r2SCAN+U run on AlTi2O5 in Cmcm finished: unit-cell volume = 349.1 Å³, number of formula units Z = 4
r2SCAN run on Sc4Ni2Ir in R-3m finished: unit-cell volume (hexagonal axes, Z = 3) = 374.2 Å³
r2SCAN+rVV10 run on Ba2IrSi in R3m finished: unit-cell volume (hexagonal axes, 12 atoms) = 414.0 Å³
r2SCAN run on MoSCl in F-43m finished: unit-cell volume = 929.3 Å³, number of formula units Z = 16
MACE-MPA-0 (machine-learned potential) run on PdNiSn in P-62m finished: unit-cell volume (Z = 3) = 142.8 Å³
r2SCAN run on CaPd4P3 in Pnma finished: unit-cell volume = 550.7 Å³, number of atoms in the cell = 32
r2SCANh run on InSbO4 in P-421m finished: unit-cell volume = 144.8 Å³, number of atoms in the cell = 12
r2SCAN+D4 run on RbHCl2 in I4/mcm finished: unit-cell volume (Z = 4) = 412.8 Å³
PBE+D3(BJ) run on Hf2ZrS6 in R-3 finished: unit-cell volume (hexagonal axes, 27 atoms) = 584.6 Å³
r2SCAN run on Li3ScBi2 in P-3m1 finished: unit-cell volume (6 atoms) = 126.6 Å³
LDA run on BaMgZn in P4/nmm finished: unit-cell volume (Z = 2) = 168.5 Å³
PBE run on Sr3TcO6 in P21/c finished: unit-cell volume = 297.8 Å³, number of formula units Z = 2